DFT results

Ag₈Au₂Ga (No. 12) by r2SCAN meta-GGA => R(450 nm) 66 %, R(550 nm) 86 %, R(633 nm) 89 %, R(650 nm) 90 %
HRhS₂ (No. 31), isolated sheet, 2 layers thick by MACE-MPA-0+D3(BJ) (machine-learned potential) => cleavage energy 0.53 J m⁻²
Y6Si2SbTe3 (C2/m) by r²SCAN+rVV10 => elastic tensor component C44 67.5 GPa, elastic tensor component C55 37.8 GPa, elastic tensor component C66 33.1 GPa, elastic tensor component C15 14.8 GPa, elastic tensor component C25 -7.7 GPa, elastic tensor component C35 -5.7 GPa
SrLaPd₄Sn₂ (No. 187) by r2SCAN meta-GGA => width of the hyperbolic region 0.00 eV, average interband contribution to Im(ε) in the 800–2500 nm range 14
La₃Ni₃Bi (No. 63) by r²SCAN+rVV10 => ρ_calc 8.36 g/cc, ΔE vs. competing phases 115 meV atom⁻¹, cohesive energy per atom 4.73 eV atom⁻¹, Fermi-level density of states 0.48 per eV per atom
LaAgAu₄Ga₂ (No. 166) by r2SCAN meta-GGA => La 5d partial density of states at the Fermi level per eV per La atom 0.46, La 4f partial density of states at the Fermi level per eV per La atom 0.077, Ag 4d partial density of states at the Fermi level per eV per Ag atom 0.038, Au 5d partial density of states at the Fermi level per eV per Au atom 0.075, Ga 4s partial density of states at the Fermi level per eV per Ga atom 0.095, Ga 4p partial density of states at the Fermi level per eV per Ga atom 0.45
CrHfTe₄ (No. 10) by r²SCAN+rVV10 => B_0 33 GPa
PdCuGe (No. 189) by r2SCAN meta-GGA => B_0 152 GPa
Ba₂HgP₂ (No. 139) by HSE06 hybrid DFT => calculated energy band gap 0.87 eV
LaIrPdSn2 (P21/m) by r2SCAN meta-GGA => La 5d partial density of states at the Fermi level per eV per La atom 0.74, La 4f partial density of states at the Fermi level per eV per La atom 0.087, Ir 5d partial density of states at the Fermi level per eV per Ir atom 0.49, Pd 4d partial density of states at the Fermi level per eV per Pd atom 0.24, Sn 5s partial density of states at the Fermi level per eV per Sn atom 0.045, Sn 5p partial density of states at the Fermi level per eV per Sn atom 0.44
D019 trititanium aluminide by isotropic Eliashberg theory in r²SCAN => isotropic Eliashberg T_c (r2SCAN, SOC-corrected where applicable) 0.0 K
Pm-3m KMgF3(110) on Pmc21 ScAlN2(010) [wurtzite (10-10)], fit 2 by r²SCAN+rVV10 with HSE06 band edges => valence band lineup (KMgF₃ measured from ScAlN₂) -5.27 eV, conduction band lineup (KMgF₃ measured from ScAlN₂) 0.315 eV
Ta₅Mn₃ (No. 115) by Meep, on r²SCAN => ER of the wire-grid polarizer (WGP) at 365 nm 30.9 dB, transmission of the wire grid at 365 nm 67 %
α-aluminum(III) oxide, F-for-O substitution complexed with a Ti-for-Al substitution by HSE06 hybrid DFT (remark: shallow levels aren't counted) => most positive stable charge state 2 e, lowest stable net charge -2 e
Pnma Sb2S3(101) on P63/mmc YSF(10-10) by r²SCAN+rVV10 with HSE06 band edges => valence band lineup (Sb₂S₃ measured from YSF) 0.820 eV, conduction band lineup (Sb₂S₃ measured from YSF) -0.929 eV
YSeS (Pmmn), 2 + 2 superlattice by DFT (PBEsol) => ΔH_f -1.67 eV atom⁻¹
CaLaCuSe₂S (No. 63), holes by HSE06 with spin–orbit coupling => thermoelectric power at 900 K and a carrier density of 1e+18 cm⁻³ 720 uV/K, thermoelectric power at 900 K and a carrier density of 1e+19 cm⁻³ 522 uV/K, thermoelectric power at 900 K and a carrier density of 1e+20 cm⁻³ 330 uV/K, thermoelectric power at 900 K and a carrier density of 1e+21 cm⁻³ 167 uV/K
Be4S3O (Cm) by DFT (PBEsol) (remark: doubtful: the cell and its end members may not have kept one structure) => alloy formation enthalpy from the P63mc parent compounds BeO and BeS 192.1 meV atom⁻¹
CaZn₂P₂(0001) [P3̄m1]/InSe(0001) [P6₃/mmc] junction by r²SCAN+rVV10 with HSE06 band edges => valence band lineup (CaZn₂P₂ measured from InSe) 1.39 eV, conduction band lineup (CaZn₂P₂ measured from InSe) 1.77 eV
SrP₅ (No. 4) by r2SCAN meta-GGA => energy separation between the two highest valence bands 0.01 eV
ZnCrN₂ (No. 122) by r2SCAN meta-GGA => shortest Cr–N bond length 1.86 Å, shortest Zn–N bond length 2.03 Å
La15Ni8O32 (Cm) by r2SCAN meta-GGA (remark: the magnetic order is undecided) => magnetization M 0.16 Bohr magnetons per atom
P4mm PbTiO3(100) on P4mm BaTiO3(100) by r²SCAN+rVV10 with HSE06 band edges => valence band lineup (PbTiO₃ measured from BaTiO₃) 0.867 eV, conduction band lineup (PbTiO₃ measured from BaTiO₃) 0.440 eV
niobium(IV) telluride (NbTe₂) (No. 186), gap: HSE06, wavelength: 365, period: 100, width: 30, height: 225 by Meep, on r²SCAN => WGP extinction ratio at λ = 365 nm 64.2 dB, transmittance of the wire-grid polarizer at 365 nm 46 %
GeS (P21/m), holes by HSE06 with spin–orbit coupling => maximum PF/τ at 300 K 15 ×10¹⁰ W/(m K² s), maximum PF/τ at 600 K 45 ×10¹⁰ W/(m K² s), maximum PF/τ at 900 K 77 ×10¹⁰ W/(m K² s)
Ba8Ca3 (C2/m) by r2SCAN meta-GGA => d ln μ/d ln V of the magnetic moment μ 0.52, inverse volume compressibility 9.3 GPa
monoclinic RbTaO3 (C2/m), N on O's site, site 4i at 0.12 0 0.45, in the growth that favours it most by r²SCAN with HSE06 band edges (remark: further charges may be stable) => energy of formation for net charge +3 with the electron chemical potential at the VBM -2.97 eV, energy of formation for net charge +2 with the electron chemical potential at the VBM -1.29 eV, energy of formation for net charge +1 with the electron chemical potential at the VBM 0.55 eV, energy of formation for net charge 0 with the electron chemical potential at the VBM 2.38 eV, energy of formation for net charge -1 with the electron chemical potential at the VBM 4.30 eV
cadmium thiogermanate (Cd₄GeS₆) (No. 9) by r2SCAN meta-GGA => 4d-projected electron count per Cd site in the occupied bands 10, barycentre of the filled part of the Cd 4d band referenced to the valence band edge E_v -7.53 eV, 4s-projected electron count per Ge site in the occupied bands 1.2, barycentre of the filled part of the Ge 4s band referenced to the valence band edge E_v -10.00 eV, 4p-projected electron count per Ge site in the occupied bands 2.2, 3p-projected electron count per S site in the occupied bands 5.0
V₂InO₆ (No. 12), +2.25% biaxial strain parallel to (001), zero out-of-plane strain by DFT (PBEsol) => density of states N(E) averaged over approximately E_F ± 0.2 eV 0.367 states/eV per atom, DOS spin polarization near E_F 90.04 %, maximum atom-resolved spin moment 0.502 μB, E_strain 12.50 meV atom⁻¹, half-trace of the in-plane stress tensor (compression negative) 7.899 GPa
CsTlSiF₆ (No. 149) by r²SCAN shifted to the HSE06 gap => energy at which direct absorption first reaches 1 per micrometre 6.01 eV, calculated offset of the absorption onset above the band gap 0.30 eV, energy at which direct absorption first reaches 10 per micrometre 6.01 eV, 589 nm absorption coefficient due to k-conserving transitions 0.00 per μm, theoretical maximum power conversion efficiency of a 0.5 μm thick solar cell from direct absorption 0.0 %
ordered W₀.₈₇₅Mo₀.₁₂₅Se₂ (No. 187), Se-on-Mo antisite, growth conditions giving the lowest defect formation energy by r²SCAN+rVV10 with HSE06 band edges => midgap formation energy 2.91 eV
V2MoRu3 (P4/mmm) by r2SCAN meta-GGA => wavelength of the reflectance dip 440 nm, dip reflectivity R_dip 63 %